Computed values

HfPt2Si2 in I4/mmm, (1 0 0) slab, 7.9 Å slab
functional: TASK
density of states within about 0.2 eV of the Fermi level: 0.383 states/eV per atom

KRhO3 in R-3
functional: DFT-r2SCAN
formation energy: -1.10 eV per atom

LiCeCuP2 in P3m1
functional: DFT-r2SCAN
energy above hull: 33 meV/atom
cohesive energy: 4.23 eV/atom
density: 4.99 g/cm³

B2 FeRh in Pm-3m, (1 1 1) slab, Fe termination above Rh and, on the other side, Rh termination above Fe
functional: DFT-r2SCAN
mean surface energy: 2.40 J/m²
mean tensile surface stress averaged over directions: 1.8 N/m

PaOBr3 in C2/m, negative charge carriers (e⁻)
functional: r²SCAN + SOC
remark: The electrons are so heavy that they may hop rather than move in bands, which the calculation assumes
Seebeck coefficient at 900 K (doping 1e+18 per cm³): -849 μV/K
Seebeck coefficient at 900 K (doping 1e+19 per cm³): -654 μV/K
Seebeck coefficient at 900 K (doping 1e+20 per cm³): -456 μV/K
Seebeck coefficient at 900 K (doping 1e+21 per cm³): -254 μV/K

hawleyite (CdS), W at an interstitial site (W_i), at the allowed chemical potentials that minimize its formation energy
functional: r²SCAN with HSE06 band edges
remark: further charges may be stable
formation energy with Fermi level in mid gap: 4.37 eV

NbSn in P213
functional: DFT-r2SCAN
shear modulus: 46 GPa
Young's modulus: 124 GPa

ZrTaMo2 in Fm-3m
functional: DFT-r2SCAN
density of states within about 0.2 eV of the Fermi level: 1.132 states/eV per atom
mean Fermi velocity: 5.231 10⁵ m/s
Drude plasma energy (mean over directions): 8.021 eV
resistivity times mean free path, ρλ (mean over directions): 5.213 10⁻¹⁶ Ω m²

Ti3ZnCo2 in P4/mmm
functional: DFT-r2SCAN
lowest optical phonon at the zone centre (negative if imaginary): 88.64 cm⁻¹

La3Mg2Al in P4/mmm
functional: DFT-r2SCAN
states at the Fermi level: 0.82 per eV per atom

KZn2UCl8 in R-3
functional: r²SCAN+U
sizes of spin moments (with spin-orbit coupling, U): 2.62 μB
net spin moment (with spin-orbit coupling): 2.90 μB per formula unit

V3Te4 in C2/m
functional: DFT-r2SCAN
calculated band gap with spin-orbit coupling: 0.00 eV